First-principles data

Formula & Symmetry & System & Method & Result \\
\hline
Pu3CaRb2O12 & C2 & - & DFT (r2SCAN) & electron mass (along b) 6.0 m_e; electron mass (at 21° from the normal to the ab plane) 37 m_e \\
K2LiAl3F12 & R-3m & - & DFT (r2SCAN) & energy above hull 22 meV/atom; cohesive energy 5.01 eV/atom; density 2.80 g/cm³ \\
tetragonal yttrium dicarbide & - & F_C center, on 1 of 16 sublattice sites & MS-PBEl & density of states within about 0.4 eV of the Fermi level 0.233 states/eV per atom \\
Ta3Ge2 & P4/mbm & - & DFT (r2SCAN) & interband ε2 (0.5 eV) 66; interband ε2 (0.75 eV) 43; interband ε2 (1 eV) 41; interband ε2 (1.25 eV) 33; interband ε2 (1.5 eV) 29; interband ε2 (2 eV) 24 \\